At the r²SCAN+rVV10 level, In2SeS2 [I41md] (calculated at 300 K) shows a 50% thermal conductivity accumulation frequency of 23 cm⁻¹ and a 90% thermal conductivity accumulation frequency of 136 cm⁻¹.
According to r2SCAN meta-GGA, rock-salt KF (calculated at 300 K) has a 50% thermal conductivity accumulation frequency of 91 cm⁻¹ and a 90% thermal conductivity accumulation frequency of 153 cm⁻¹.
At the r2SCAN meta-GGA level, Ba4ZrN4 [P-1] (calculated at 300 K) shows a 50% thermal conductivity accumulation frequency of 33 cm⁻¹ and a 90% thermal conductivity accumulation frequency of 319 cm⁻¹.
At the r²SCAN+U level, MnSn(PO4)2 [P21/m] (at 300 K) shows a 50% thermal conductivity accumulation frequency of 53 cm⁻¹ and a 90% thermal conductivity accumulation frequency of 133 cm⁻¹.
At the r2SCAN meta-GGA level, Ca2MgN2 [P21/c] (calculated at 300 K) shows a 50% thermal conductivity accumulation frequency of 67 cm⁻¹ and a 90% thermal conductivity accumulation frequency of 178 cm⁻¹.
According to r2SCAN meta-GGA, γ-BaP2O6 (calculated at 300 K) has a 50% thermal conductivity accumulation frequency of 56 cm⁻¹ and a 90% thermal conductivity accumulation frequency of 501 cm⁻¹.
According to r²SCAN+U, MnSc2SnO6 [R3] (calculated at 300 K) has a 50% thermal conductivity accumulation frequency of 67 cm⁻¹ and a 90% thermal conductivity accumulation frequency of 157 cm⁻¹.
According to r2SCAN meta-GGA, InS [Pnnm] (calculated at 300 K) has a 50% thermal conductivity accumulation frequency of 31 cm⁻¹ and a 90% thermal conductivity accumulation frequency of 84 cm⁻¹.
At the r²SCAN+rVV10 level, IrBr3 [C2/m] (at 300 K) shows a 50% thermal conductivity accumulation frequency of 39 cm⁻¹ and a 90% thermal conductivity accumulation frequency of 90 cm⁻¹.
At the r2SCAN meta-GGA level, Ba2RuO2Se2 [C2/m] (calculated at 600 K) shows a 50% thermal conductivity accumulation frequency of 50 cm⁻¹ and a 90% thermal conductivity accumulation frequency of 168 cm⁻¹.
At the r²SCAN+rVV10 level, Cs2KAs [P63/mmc] (calculated at 300 K) shows a 50% thermal conductivity accumulation frequency of 24 cm⁻¹ and a 90% thermal conductivity accumulation frequency of 86 cm⁻¹.
At the r2SCAN meta-GGA level, RhSn2 [I4/mcm] (calculated at 300 K) shows a 50% thermal conductivity accumulation frequency of 57 cm⁻¹ and a 90% thermal conductivity accumulation frequency of 129 cm⁻¹.
At the r2SCAN meta-GGA level, Ba2Si3O8 [P21] (calculated at 600 K) shows a 50% thermal conductivity accumulation frequency of 50 cm⁻¹ and a 90% thermal conductivity accumulation frequency of 593 cm⁻¹.
At the r²SCAN+rVV10 level, Cr3MoSe8 [Pm] (calculated at 300 K) shows a 50% thermal conductivity accumulation frequency of 64 cm⁻¹ and a 90% thermal conductivity accumulation frequency of 111 cm⁻¹.
At the r2SCAN meta-GGA level, CuCoSnS4 [Imma] (calculated at 600 K) shows a 50% thermal conductivity accumulation frequency of 46 cm⁻¹ and a 90% thermal conductivity accumulation frequency of 130 cm⁻¹.
At the r²SCAN+rVV10 level, ZnIn2Se4 [I-4] (at 300 K) shows a 50% thermal conductivity accumulation frequency of 34 cm⁻¹ and a 90% thermal conductivity accumulation frequency of 66 cm⁻¹.